Simulation summary

Within r2SCAN+rVV10, Rb2ZnSb2 (C2/m) is found to have an energy above hull of 105 meV/atom, a cohesive energy of 2.20 eV/atom, a states at Fermi level of 0.06 per eV per atom, an unenhanced Sommerfeld coefficient of 0.70 mJ/(mol K²), a density of 4.82 g/cm³ and a formation energy with spin-orbit coupling of -0.420 eV/atom.
IrCo5Ag2 (Amm2) was studied in PBEsol+DMFT, where its electronic heat capacity coefficient γ equals 262.08 mJ/(mol K²).
UB2C (Pmma) was studied in r2SCAN, where its energy above hull equals 1 meV/atom, its cohesive energy equals 6.86 eV/atom, its states at Fermi level equals 0.43 per eV per atom, its unenhanced Sommerfeld coefficient equals 4.04 mJ/(mol K²), its density equals 10.21 g/cm³ and its formation energy with spin-orbit coupling equals -0.516 eV/atom. Experiment gives UB2C (β, rhombohedral, R-3m) a Sommerfeld coefficient of 35 mJ/(mol K²) (polycrystal, C/T at 1.12 K, not extrapolated; about 10% UBC impurity, PPMS calorimetry).
Within r2SCAN, potassium aluminum hydride (KAlH4) (Pnma) is found to have an isochoric heat capacity (50 K) of 27.0 J/(mol K), an isochoric heat capacity (100 K) of 48.0 J/(mol K), an isochoric heat capacity (200 K) of 69.0 J/(mol K), an isochoric heat capacity (298 K) of 84.0 J/(mol K), an isochoric heat capacity (600 K) of 113.4 J/(mol K) and an isochoric heat capacity (1000 K) of 131.4 J/(mol K).
Within r2SCAN, Au5AlSn4 (P-1) is found to have an energy above hull of 76 meV/atom, a cohesive energy of 3.49 eV/atom, a states at Fermi level of 0.36 per eV per atom, an unenhanced Sommerfeld coefficient of 8.6 mJ/(mol K²), a density of 11.43 g/cm³ and a formation energy with spin-orbit coupling of -0.113 eV/atom.
Li5PtO5 (C2/m) was studied in r2SCAN, where its energy above hull equals 48 meV/atom, its cohesive energy equals 4.11 eV/atom, its states at Fermi level equals 0.26 per eV per atom, its unenhanced Sommerfeld coefficient equals 6.8 mJ/(mol K²), its density equals 4.99 g/cm³ and its formation energy with spin-orbit coupling equals -1.611 eV/atom.
Within r2SCAN+rVV10, Cs3PaNp2Se6 (C2/m) is found to have an energy above hull of 5 meV/atom, a cohesive energy of 4.65 eV/atom, a states at Fermi level of 0.46 per eV per atom, an unenhanced Sommerfeld coefficient of 13.0 mJ/(mol K²), a density of 6.53 g/cm³ and a formation energy with spin-orbit coupling of -1.682 eV/atom.
Within r2SCAN+rVV10, As41Ge18Te41 glass (remark: a learned potential made the glass) is found to have a vibrational entropy at 300 K of 5.21 k_B per atom and a zero-point energy of 23.8 meV/atom.